DFT results

Task: estimate the r2SCAN result for rhombohedral Lu₂(SO₄)₃ in R3̄c.
Answer: phonon entropy at 50 K 53 J/(mol K), phonon entropy at 100 K 129 J/(mol K), phonon entropy at 200 K 257 J/(mol K), phonon entropy at 298 K 355 J/(mol K), phonon entropy at 600 K 580 J/(mol K) and phonon entropy at 1000 K 775 J/(mol K)

Q: What does r2SCAN give for catamarcaite (Cu₆GeWS₈)?
A: The phonon entropy at 50 K is 51 J/(mol K), the phonon entropy at 100 K is 157 J/(mol K), the phonon entropy at 200 K is 342 J/(mol K), the phonon entropy at 298 K is 478 J/(mol K), the phonon entropy at 600 K is 742 J/(mol K) and the phonon entropy at 1000 K is 942 J/(mol K).

Q: What does r2SCAN give for orthorhombic Cu₂GeS₃ in Imm2?
A: The phonon entropy at 50 K is 20.4 J/(mol K), the phonon entropy at 100 K is 60.6 J/(mol K), the phonon entropy at 200 K is 131.4 J/(mol K), the phonon entropy at 298 K is 183.0 J/(mol K), the phonon entropy at 600 K is 282.6 J/(mol K) and the phonon entropy at 1000 K is 357.6 J/(mol K).
In the lab, Cu2GeS3 (Cc) shows a standard entropy of 189 J/(mol K) (298 K, EMF).

Q: What does r2SCAN give for Ca6MnN5 in P63/mcm?
A: The phonon entropy at 50 K is 12 J/(mol K), the phonon entropy at 100 K is 61 J/(mol K), the phonon entropy at 200 K is 175 J/(mol K), the phonon entropy at 298 K is 266 J/(mol K), the phonon entropy at 600 K is 455 J/(mol K) and the phonon entropy at 1000 K is 602 J/(mol K).

Q: What does r²SCAN+rVV10 give for orthorhombic In₂Se₃ in Imm2?
A: The phonon entropy at 50 K is 39.0 J/(mol K), the phonon entropy at 100 K is 88.5 J/(mol K), the phonon entropy at 200 K is 160.5 J/(mol K), the phonon entropy at 298 K is 207.0 J/(mol K), the phonon entropy at 600 K is 292.5 J/(mol K) and the phonon entropy at 1000 K is 355.5 J/(mol K).
Experiment gives In2Se3 (hexagonal) a standard entropy of 201.3 J/(mol K) (298 K).

Task: estimate the r2SCAN result for Ba5Re3O15Cl in P63cm.
Answer: phonon entropy at 50 K 86 J/(mol K), phonon entropy at 100 K 233 J/(mol K), phonon entropy at 200 K 463 J/(mol K), phonon entropy at 298 K 638 J/(mol K), phonon entropy at 600 K 998 J/(mol K) and phonon entropy at 1000 K 1291 J/(mol K)

Task: estimate the r²SCAN+U result for rhombohedral Ba₃FeRhO₆ in R3̄c.
Answer: phonon entropy at 50 K 23 J/(mol K), phonon entropy at 100 K 78 J/(mol K), phonon entropy at 200 K 186 J/(mol K), phonon entropy at 298 K 272 J/(mol K), phonon entropy at 600 K 446 J/(mol K) and phonon entropy at 1000 K 582 J/(mol K)

Q: What does r2SCAN give for orthorhombic Y₃ScO₆ in Cmc2₁?
A: The phonon entropy at 50 K is 9 J/(mol K), the phonon entropy at 100 K is 43 J/(mol K), the phonon entropy at 200 K is 124 J/(mol K), the phonon entropy at 298 K is 196 J/(mol K), the phonon entropy at 600 K is 350 J/(mol K) and the phonon entropy at 1000 K is 472 J/(mol K).

Task: estimate the r²SCAN+rVV10 result for tetragonal CdBeTe₂ in I4̄2d.
Answer: phonon entropy at 50 K 25.6 J/(mol K), phonon entropy at 100 K 61.2 J/(mol K), phonon entropy at 200 K 112.0 J/(mol K), phonon entropy at 298 K 146.8 J/(mol K), phonon entropy at 600 K 212.8 J/(mol K) and phonon entropy at 1000 K 262.8 J/(mol K)

Task: estimate the r2SCAN result for Ca2RhNbO6 in P21/c.
Answer: phonon entropy at 50 K 7 J/(mol K), phonon entropy at 100 K 38 J/(mol K), phonon entropy at 200 K 118 J/(mol K), phonon entropy at 298 K 188 J/(mol K), phonon entropy at 600 K 339 J/(mol K) and phonon entropy at 1000 K 461 J/(mol K)

Q: What does r2SCAN give for rhombohedral LaCuO₃?
A: The phonon entropy at 50 K is 7.0 J/(mol K), the phonon entropy at 100 K is 28.0 J/(mol K), the phonon entropy at 200 K is 73.0 J/(mol K), the phonon entropy at 298 K is 110.5 J/(mol K), the phonon entropy at 600 K is 188.5 J/(mol K) and the phonon entropy at 1000 K is 250.0 J/(mol K).

Task: estimate the r2SCAN result for monoclinic AgIrS₂ in P2₁/m.
Answer: phonon entropy at 50 K 19.2 J/(mol K), phonon entropy at 100 K 44.4 J/(mol K), phonon entropy at 200 K 88.4 J/(mol K), phonon entropy at 298 K 121.2 J/(mol K), phonon entropy at 600 K 186.4 J/(mol K) and phonon entropy at 1000 K 236.4 J/(mol K)

Task: estimate the r2SCAN result for monoclinic Ba₃P₃N₇ in P2/c.
Answer: phonon entropy at 50 K 23 J/(mol K), phonon entropy at 100 K 72 J/(mol K), phonon entropy at 200 K 161 J/(mol K), phonon entropy at 298 K 238 J/(mol K), phonon entropy at 600 K 415 J/(mol K) and phonon entropy at 1000 K 566 J/(mol K)

Q: What does r2SCAN give for monoclinic Nd₂(SO₄)₃ in C2/c?
A: The phonon entropy at 50 K is 31 J/(mol K), the phonon entropy at 100 K is 100 J/(mol K), the phonon entropy at 200 K is 224 J/(mol K), the phonon entropy at 298 K is 323 J/(mol K), the phonon entropy at 600 K is 547 J/(mol K) and the phonon entropy at 1000 K is 743 J/(mol K).
In the lab, it shows a standard entropy of 289 J/(mol K) (298 K).

Task: estimate the r2SCAN result for Ba5(BO3)3(CN) in C2221.
Answer: phonon entropy at 50 K 57 J/(mol K), phonon entropy at 100 K 165 J/(mol K), phonon entropy at 200 K 344 J/(mol K), phonon entropy at 298 K 473 J/(mol K), phonon entropy at 600 K 741 J/(mol K) and phonon entropy at 1000 K 963 J/(mol K)

Task: estimate the r²SCAN+U result for rhombohedral CoGa(BO₃)₂ in R3̄.
Answer: phonon entropy at 50 K 2 J/(mol K), phonon entropy at 100 K 15 J/(mol K), phonon entropy at 200 K 61 J/(mol K), phonon entropy at 298 K 110 J/(mol K), phonon entropy at 600 K 235 J/(mol K) and phonon entropy at 1000 K 348 J/(mol K)

Q: What does r2SCAN give for rhombohedral BaZn₂(AsO₄)₂ in R3̄?
A: The phonon entropy at 50 K is 26 J/(mol K), the phonon entropy at 100 K is 84 J/(mol K), the phonon entropy at 200 K is 195 J/(mol K), the phonon entropy at 298 K is 285 J/(mol K), the phonon entropy at 600 K is 478 J/(mol K) and the phonon entropy at 1000 K is 634 J/(mol K).

Q: What does r2SCAN give for Ca2HfZrN4 in P2/m?
A: The phonon entropy at 50 K is 7.2 J/(mol K), the phonon entropy at 100 K is 32.8 J/(mol K), the phonon entropy at 200 K is 96.8 J/(mol K), the phonon entropy at 298 K is 153.6 J/(mol K), the phonon entropy at 600 K is 276.0 J/(mol K) and the phonon entropy at 1000 K is 374.4 J/(mol K).

Q: What does r2SCAN give for orthorhombic YIrAl in Pnma?
A: The phonon entropy at 50 K is 11.7 J/(mol K), the phonon entropy at 100 K is 36.3 J/(mol K), the phonon entropy at 200 K is 76.2 J/(mol K), the phonon entropy at 298 K is 103.2 J/(mol K), the phonon entropy at 600 K is 153.9 J/(mol K) and the phonon entropy at 1000 K is 191.7 J/(mol K).

Q: What does r2SCAN give for tetragonal Hf₂FeNiBi₂ in I4̄2d?
A: The phonon entropy at 50 K is 24.0 J/(mol K), the phonon entropy at 100 K is 76.8 J/(mol K), the phonon entropy at 200 K is 160.2 J/(mol K), the phonon entropy at 298 K is 216.0 J/(mol K), the phonon entropy at 600 K is 318.0 J/(mol K) and the phonon entropy at 1000 K is 393.6 J/(mol K).

Q: What does r²SCAN+U give for Ba2FeTaO6 in Fm-3m?
A: The phonon entropy at 50 K is 15 J/(mol K), the phonon entropy at 100 K is 61 J/(mol K), the phonon entropy at 200 K is 154 J/(mol K), the phonon entropy at 298 K is 230 J/(mol K), the phonon entropy at 600 K is 386 J/(mol K) and the phonon entropy at 1000 K is 509 J/(mol K).

Task: estimate the r²SCAN+rVV10 result for ZnMnAl4Se8 in P-4.
Answer: phonon entropy at 50 K 56 J/(mol K), phonon entropy at 100 K 160 J/(mol K), phonon entropy at 200 K 330 J/(mol K), phonon entropy at 298 K 452 J/(mol K), phonon entropy at 600 K 683 J/(mol K) and phonon entropy at 1000 K 860 J/(mol K)

Q: What does r²SCAN+rVV10 give for tetragonal Al₂SbTe₄ in P4/nnc?
A: The phonon entropy at 50 K is 52.5 J/(mol K), the phonon entropy at 100 K is 122.5 J/(mol K), the phonon entropy at 200 K is 219.1 J/(mol K), the phonon entropy at 298 K is 282.8 J/(mol K), the phonon entropy at 600 K is 401.1 J/(mol K) and the phonon entropy at 1000 K is 489.3 J/(mol K).

Task: estimate the r2SCAN result for calciborite (CaB₂O₄).
Answer: phonon entropy at 50 K 3.5 J/(mol K), phonon entropy at 100 K 16.8 J/(mol K), phonon entropy at 200 K 51.8 J/(mol K), phonon entropy at 298 K 85.4 J/(mol K), phonon entropy at 600 K 170.1 J/(mol K) and phonon entropy at 1000 K 248.5 J/(mol K)
In the lab, CaB2O4 (orthorhombic) shows a standard entropy of 105 J/(mol K) (298 K).